Calculated properties

Within MACE-MPA-0 (machine-learned potential), Ba3 Co1 in Cmmm, orthorhombic is found to have a conventional cell volume of 389.2 Å³ and a number of formula units Z of 2.

Within GGA-PBEsol, Au1 Ga12 Pt1 Sr2 in I4/mmm, tetragonal is found to have a conventional cell volume (32 atoms) of 621.6 Å³.

Sr3Ca3As4P2 in P-62m was studied in GGA-PBEsol, where its conventional cell volume equals 325.0 Å³, its number of formula units Z equals 1 and its volume per atom equals 27.09 Å³.

Hf3 Pt1 Rh2 in P4/mmm, tetragonal was studied in GGA-PBEsol, where its conventional cell volume (6 atoms) equals 103.5 Å³ and its volume per atom equals 17.24 Å³.

Within r²SCAN, Ge1 Si1 Ti1 in Fdd2, orthorhombic is found to have a conventional cell volume (Z = 8) of 357.4 Å³ and a volume per atom of 14.89 Å³.

I1 P1 Pd2 Sb2 in P21, monoclinic was studied in vdW-DF, where its conventional cell volume (Z = 2) equals 297.3 Å³.

Within r²SCAN, Cl6 Cs1 Hf1 K1 in P63mc, hexagonal is found to have a conventional cell volume (18 atoms) of 537.8 Å³.

Within AM05, Co2 Mo1 W1 in Cmmm, orthorhombic is found to have a conventional cell volume of 100.4 Å³ and a number of formula units Z of 2.

hambergite (Be2(BO3)(OH)) was studied in r²SCAN, where its conventional cell volume equals 524.2 Å³ and its number of formula units Z equals 8.

FeCo4Ni8 in C2/m was studied in r²SCAN, where its conventional cell volume (26 atoms) equals 277.5 Å³.

Within SevenNet-l3i5+D3(BJ) (machine-learned potential), Al1 In1 O3 in C2/m, monoclinic is found to have a conventional cell volume of 239.4 Å³ and a number of formula units Z of 4.

Within PBE+D3(BJ), Hg3 K1 O2 in Pmma, orthorhombic is found to have a conventional cell volume (12 atoms) of 318.1 Å³ and a volume per atom of 26.51 Å³.